DFT results

compound & symmetry & method & result \\
\hline
InGaS3 & R-3 & PBE+D3(BJ) & cell volume V (hexagonal axes, 30 atoms) 607.2 Å³; volume per atom 20.24 Å³ \\
NaMgAlF$_{6}$ & Imma & DFT (r2SCAN) & cell volume V 488.9 Å³; number of formula units Z 4 \\
Pt$_{2}$Ga$_{2}$Sn & P$\bar{3}$m1 & DFT (LDA) & cell volume V 88.26 Å³; number of formula units Z 1 \\
In5BP6 & C2/m & DFT-PBEsol & cell volume V (24 atoms) 460.8 Å³ \\
Mg$_{2}$Cd$_{3}$Se$_{3}$Te$_{2}$ & R3m & PET-MAD-S 1.6 (machine-learned potential) & cell volume V (hexagonal axes) 911.2 Å³; number of formula units Z 3; volume per atom 30.37 Å³ \\
Ca$_{7}$NiPt$_{2}$O$_{12}$ & R32 & PBE+U & cell volume V (hexagonal axes) 844.1 Å³; number of formula units Z 3 \\
B2 MgTl & - & DFT (LDA) & cell volume V 45.03 Å³; number of formula units Z 1 \\
copper(I) tetrachloroaluminate & I$\bar{4}$ & SG4 & cell volume V 317.8 Å³; number of formula units Z 2 \\
V$_{2}$Sb & I4/mmm & vdW-DF-C09 & cell volume V 93.90 Å³; number of atoms in the cell 6 \\
CsLiCdSe2 & I-4m2 & PBEsol+D3(BJ) & cell volume V 258.4 Å³; number of formula units Z 2 \\
ScNb$_{2}$Al$_{4}$ & I4/mmm & hybrid DFT (HSE06) & cell volume V 248.2 Å³; number of atoms in the cell 14 \\
Zn$_{2}$S$_{3}$ & P2$_{1}$ & r²SCAN+rVV10 & cell volume V (Z = 16) 1710 Å³ \\
hexagonal MnPtGa & - & DFT-PBEsol & cell volume V (Z = 2) 86.04 Å³ \\
Ca$_{2}$Pd$_{2}$Zn & Immm & PET-OMAD-S (machine-learned potential) & cell volume V 206.5 Å³; number of atoms in the cell 10 \\
half-Heusler LiMgSb & F$\bar{4}$3m & r²SCAN+rVV10 & cell volume V 289.3 Å³; number of atoms in the cell 12; volume per atom 24.11 Å³ \\
LaAgTi2O6 & R3 & DFT (r2SCAN) & cell volume V (hexagonal axes) 351.6 Å³; number of atoms in the cell 30 \\